| Formula | Symmetry | measured | Method | Result |
|---|---|---|---|---|
| Cs₄Au₆S₅ | P31m | - | r2SCAN+rVV10 | Cs-projected mean phonon frequency 56 cm-1; Au-projected mean phonon frequency 76 cm-1; S-projected mean phonon frequency 262 cm-1 |
| B2 ScCu | Pm-3m | - | r2SCAN meta-GGA | Sc-projected mean phonon frequency 188 cm-1; Cu-projected mean phonon frequency 104 cm-1 |
| Cu6Sn5 | C2/c | - | r2SCAN meta-GGA | Cu-projected mean phonon frequency 139 cm-1; Sn-projected mean phonon frequency 108 cm-1 |
| FeSi | Pm3̄m | FeSi (ε, P213): Debye temperature 494 K (powder, 300 to 850 K, from temperature dependence of Mössbauer absorption area, Mössbauer f-factor) | r2SCAN meta-GGA | arithmetic mean of the phonon frequencies 313 cm-1; Debye temperature Θ_D based on the mean phonon frequency ⟨ω⟩ 600 K; widest phononic band gap 0 cm-1; phonon zero-point energy E_ZP 58.2 meV per atom; mass-specific isochoric heat capacity at 298 K 0.490 J g⁻¹ K⁻¹ |
| Ag₂HgSiSeS₃ | Cm | - | r2SCAN meta-GGA | Ag-projected mean phonon frequency 67 cm-1; Hg-projected mean phonon frequency 53 cm-1; Si-projected mean phonon frequency 367 cm-1; Se-projected mean phonon frequency 149 cm-1; S-projected mean phonon frequency 253 cm-1 |
| Rb₂AgTaS₄ | Fddd | - | r2SCAN+rVV10 | Rb-projected mean phonon frequency 67 cm-1; Ag-projected mean phonon frequency 83 cm-1; Ta-projected mean phonon frequency 152 cm-1; S-projected mean phonon frequency 235 cm-1 |
| RbZn4P3 | P4/mmm | - | r2SCAN meta-GGA | Rb-projected mean phonon frequency 66 cm-1; Zn-projected mean phonon frequency 126 cm-1; P-projected mean phonon frequency 248 cm-1 |
| Ti₂Sn | P6₃/mmc | - | r2SCAN meta-GGA | Ti-projected mean phonon frequency 207 cm-1; Sn-projected mean phonon frequency 142 cm-1 |